According to PET-MAD-S 1.6 (machine-learned potential), ZrTiS₄ (Pc) has a unit cell volume (12 atoms) of 226.2 Å³ and a volume per atom of 18.85 Å³.

At the r2SCAN+rVV10 level, Cs₃Cu₃P₂ (R3̄m) shows a unit cell volume (hexagonal axes) of 669.8 Å³ and a number of atoms in the cell of 24.

At the rev-vdW-DF2 level, Sb₃SeS (Cmcm) shows a unit cell volume (Z = 4) of 531.6 Å³ and a volume per atom of 26.58 Å³.

At the DFT (r2SCAN) level, BaAgGe₃ (I4mm) shows a unit cell volume (10 atoms) of 230.5 Å³ and a volume per atom of 23.05 Å³.